* Sr2Pt3Si5 in Ibam: DFT (r2SCAN) energy above hull 0.0 meV/atom, cohesive energy 5.24 eV/atom, states at Fermi level 0.28 per eV per atom, unenhanced Sommerfeld coefficient 6.6 mJ/(mol K²), density 8.25 g/cm³, formation energy with spin-orbit coupling -0.839 eV/atom
* orthorhombic Y3In2Al in Cmmm, No. 65: DFT (r2SCAN) energy above hull 61 meV/atom, cohesive energy 4.00 eV/atom, states at Fermi level 0.42 per eV per atom, unenhanced Sommerfeld coefficient 5.94 mJ/(mol K²), density 5.69 g/cm³
* orthorhombic YMg2Ni in Cmcm, No. 63: DFT (r2SCAN) energy above hull 8 meV/atom, cohesive energy 3.26 eV/atom, states at Fermi level 0.58 per eV per atom, unenhanced Sommerfeld coefficient 5.48 mJ/(mol K²), density 3.94 g/cm³
* orthorhombic SrPd5P2 in Immm, No. 71: DFT (r2SCAN) energy above hull 41 meV/atom, cohesive energy 4.36 eV/atom, states at Fermi level 0.66 per eV per atom, unenhanced Sommerfeld coefficient 12.40 mJ/(mol K²), density 8.29 g/cm³
* Ca2Pt3Si in P63/mmc: DFT (r2SCAN) energy above hull 40 meV/atom, cohesive energy 5.34 eV/atom, states at Fermi level 0.50 per eV per atom, unenhanced Sommerfeld coefficient 7.08 mJ/(mol K²), density 10.73 g/cm³, formation energy with spin-orbit coupling -1.009 eV/atom
* La2Pd12As7 in P-3: DFT (r2SCAN) energy above hull 0.0 meV/atom, cohesive energy 4.37 eV/atom, states at Fermi level 0.45 per eV per atom, unenhanced Sommerfeld coefficient 22.1 mJ/(mol K²), density 9.45 g/cm³
* hexagonal VCrRh6 in P-6m2, No. 187: DFT (r2SCAN) energy above hull 12 meV/atom, cohesive energy 5.38 eV/atom, states at Fermi level 0.78 per eV per atom, unenhanced Sommerfeld coefficient 14.72 mJ/(mol K²), density 11.12 g/cm³
* cubic SrAg3Pd4O12 in Im-3, No. 204: DFT (r2SCAN) energy above hull 30 meV/atom, cohesive energy 3.72 eV/atom, states at Fermi level 0.41 per eV per atom, unenhanced Sommerfeld coefficient 19.4 mJ/(mol K²), density 7.50 g/cm³
* hexagonal SrZn2 in P6/mmm, No. 191: DFT (r2SCAN) energy above hull 0.0 meV/atom, cohesive energy 1.82 eV/atom, states at Fermi level 0.70 per eV per atom, unenhanced Sommerfeld coefficient 4.95 mJ/(mol K²), density 4.84 g/cm³
* monoclinic ScTi5Ga6 in C2/m, No. 12: DFT (r2SCAN) energy above hull 29 meV/atom, cohesive energy 4.23 eV/atom, states at Fermi level 0.59 per eV per atom, unenhanced Sommerfeld coefficient 16.8 mJ/(mol K²), density 6.09 g/cm³
* HoAu2 in I4/mmm: DFT (r2SCAN) (remark: 4f levels left out) energy above hull 0.0 meV/atom, states at Fermi level 0.33 per eV per atom, unenhanced Sommerfeld coefficient 2.31 mJ/(mol K²), density 15.14 g/cm³, formation energy with spin-orbit coupling -0.958 eV/atom
* Mg6NiBi2 in P-62m: DFT (r2SCAN) energy above hull 30 meV/atom, cohesive energy 2.36 eV/atom, states at Fermi level 0.13 per eV per atom, unenhanced Sommerfeld coefficient 2.61 mJ/(mol K²), density 5.12 g/cm³, formation energy with spin-orbit coupling -0.175 eV/atom